Computed values

According to r2SCAN+rVV10, Cs$_4$NiPdO$_4$ (space group C2/m) has a unit cell volume (20 atoms) of 384.0 Å³.
According to r2SCAN+rVV10, La2Ru2I (space group P63/mmc) has a volume of the unit cell (Z = 2) of 285.7 Å³ and a volume per atom of 28.57 Å³.
According to PBE+U, cubic BaPbO3 (space group Pm-3m) has a unit cell volume of 82.36 Å³ and a number of formula units Z of 1.
At the r2SCAN+rVV10 level, DyBiSe3 (space group Pnma) shows a volume of the unit cell (Z = 4) of 522.0 Å³.
According to r2SCAN, RhRu2O6 (space group P42/mnm) has a volume of the conventional unit cell (Z = 2) of 187.6 Å³.
According to r2SCAN+rVV10, Pr$_2$H$_2$Br$_3$Cl (space group P3m1) has a conventional cell volume of 190.8 Å³ and a number of formula units Z of 1.
At the PBEsol level, Cs$_2$RbRhO$_6$ (space group Fm$\bar{3}$m) shows a conventional cell volume (40 atoms) of 746.4 Å³.
At the r2SCAN+rVV10 level, KCmSiSe$_4$ (space group P2$_1$) shows a unit cell volume of 390.6 Å³ and a number of atoms in the cell of 14.
At the r2SCAN level, Ta$_5$NbC$_4$ (space group P4/m) shows a unit cell volume of 120.4 Å³, a number of formula units Z of 1 and a volume per atom of 12.04 Å³.
At the r2SCAN+rVV10 level, Rb$_2$AgTaS$_4$ (space group Fddd) shows a volume of the unit cell (Z = 8) of 1855 Å³.
According to r2SCAN+D4, Hf(CN$_2$)$_2$ (hafnium carbodiimide) (space group C2/m) has a volume of the conventional unit cell of 177.5 Å³ and a number of formula units Z of 2.
According to r2SCAN, MgBe2H6 (space group P-31m) has a cell volume V of 61.29 Å³, a number of formula units Z of 1 and a volume per atom of 6.810 Å³.
According to r2SCAN+U+rVV10, Cu$_3$SiO$_4$ (space group I$\bar{4}$2m) has a unit cell volume (16 atoms) of 175.2 Å³.
According to PBEsol, Au6Ag5Ge (space group C2/m) has a volume of the conventional unit cell of 405.1 Å³ and a number of formula units Z of 2.
According to PBEsol, AgNiSb2 (space group P-3m1) has a unit cell volume of 79.84 Å³, a number of formula units Z of 1 and a volume per atom of 19.96 Å³.
According to r2SCAN, Ca$_2$Ag$_7$Al$_3$ (space group P2/m) has a cell volume V of 237.8 Å³ and a number of atoms in the cell of 12.